1. BaAgZnF<sub>6</sub> [No. 5]: r²SCAN principal component of the electric field gradient at the zinc site 2.73 ×10²¹ V/m², asymmetry parameter η of the Zn EFG tensor 0.85, magnitude of e²qQ/h at the Zn site 8.06 MHz, highest Zn NQR frequency 2.19 MHz
2. ScFe<sub>4</sub>Zn [No. 216]: r²SCAN principal component of the electric field gradient at the scandium site 0.00 ×10²¹ V/m², principal component of the electric field gradient at the iron site -8.23 ×10²¹ V/m², asymmetry parameter η of the Fe EFG tensor 0.00, principal component of the electric field gradient at the zinc site 0.00 ×10²¹ V/m²
3. W<sub>3</sub>Te<sub>2</sub>Se<sub>4</sub> [No. 187]: r2SCAN+rVV10 principal component of the electric field gradient at the tellurium site -14.6 ×10²¹ V/m², asymmetry parameter η of the Te EFG tensor 0.00
4. FeB<sub>2</sub> [No. 194]: r²SCAN principal component of the electric field gradient at the iron site -4.84 ×10²¹ V/m², asymmetry parameter η of the Fe EFG tensor 0.00, principal component of the electric field gradient at the boron site -0.43 ×10²¹ V/m², asymmetry parameter η of the B EFG tensor 0.00, magnitude of e²qQ/h at the B site 0.418 MHz, highest B NQR frequency 0.209 MHz
5. CaMg<sub>3</sub> [No. 63]: r²SCAN principal component of the electric field gradient at the calcium site 0.86 ×10²¹ V/m², asymmetry parameter η of the Ca EFG tensor 0.08, magnitude of e²qQ/h at the Ca site 0.844 MHz, highest Ca NQR frequency 0.181 MHz
6. PrSCl [P21/c]: r2SCAN+rVV10 principal component of the electric field gradient at the sulfur site -0.95 ×10²¹ V/m², asymmetry parameter η of the S EFG tensor 0.96, magnitude of e²qQ/h at the S site 1.60 MHz, highest S NQR frequency 0.914 MHz, principal component of the electric field gradient at the chlorine site -4.55 ×10²¹ V/m², asymmetry parameter η of the Cl EFG tensor 0.78
7. RaPb<sub>3</sub>O<sub>4</sub> [No. 190]: r²SCAN principal component of the electric field gradient at the radium site -13.7 ×10²¹ V/m², asymmetry parameter η of the Ra EFG tensor 0.00, principal component of the electric field gradient at the lead site -42.8 ×10²¹ V/m², asymmetry parameter η of the Pb EFG tensor 0.50
8. TlAuI<sub>2</sub>Cl<sub>2</sub> [No. 15]: r2SCAN+rVV10 principal component of the electric field gradient at the chlorine site 26.3 ×10²¹ V/m², asymmetry parameter η of the Cl EFG tensor 0.16, magnitude of e²qQ/h at the Cl site 52.0 MHz, highest Cl NQR frequency 26.1 MHz
9. SmPt3B [P4mm]: r²SCAN principal component of the electric field gradient at the boron site -0.76 ×10²¹ V/m², asymmetry parameter η of the B EFG tensor 0.00, magnitude of e²qQ/h at the B site 0.746 MHz, highest B NQR frequency 0.373 MHz
10. TiFe6Ge [P4/mmm]: r²SCAN principal component of the electric field gradient at the titanium site -0.55 ×10²¹ V/m², asymmetry parameter η of the Ti EFG tensor 0.00, magnitude of e²qQ/h at the Ti site 3.26 MHz, highest Ti NQR frequency 0.698 MHz, principal component of the electric field gradient at the germanium site 1.28 ×10²¹ V/m², asymmetry parameter η of the Ge EFG tensor 0.00
11. SrCaAg<sub>2</sub>P<sub>2</sub> [No. 164]: r²SCAN principal component of the electric field gradient at the strontium site -0.63 ×10²¹ V/m², asymmetry parameter η of the Sr EFG tensor 0.00, magnitude of e²qQ/h at the Sr site 4.65 MHz, highest Sr NQR frequency 0.776 MHz, principal component of the electric field gradient at the calcium site 0.129 ×10²¹ V/m², asymmetry parameter η of the Ca EFG tensor 0.00
12. CaRhP [No. 109]: r²SCAN principal component of the electric field gradient at the phosphorus site 1.35 ×10²¹ V/m², asymmetry parameter η of the P EFG tensor 0.78
13. AgInSn2Se6 [C2/c]: r2SCAN+rVV10 principal component of the electric field gradient at the tin site 5.46 ×10²¹ V/m², asymmetry parameter η of the Sn EFG tensor 0.51
14. CaSiO<sub>3</sub> [No. 15]: r²SCAN principal component of the electric field gradient at the silicon site -4.82 ×10²¹ V/m², asymmetry parameter η of the Si EFG tensor 0.48
15. PbMnInBr<sub>5</sub> [No. 15]: r2SCAN+U+rVV10 principal component of the electric field gradient at the lead site -15.2 ×10²¹ V/m², asymmetry parameter η of the Pb EFG tensor 0.03, principal component of the electric field gradient at the manganese site -1.67 ×10²¹ V/m², asymmetry parameter η of the Mn EFG tensor 0.47, magnitude of e²qQ/h at the Mn site 13.3 MHz, highest Mn NQR frequency 3.84 MHz
16. Sr<sub>2</sub>Pt<sub>4</sub>Ge<sub>3</sub>As [No. 115]: r²SCAN principal component of the electric field gradient at the strontium site -1.09 ×10²¹ V/m², asymmetry parameter η of the Sr EFG tensor 0.37, magnitude of e²qQ/h at the Sr site 8.07 MHz, highest Sr NQR frequency 1.33 MHz, principal component of the electric field gradient at the arsenic site -8.82 ×10²¹ V/m², asymmetry parameter η of the As EFG tensor 0.00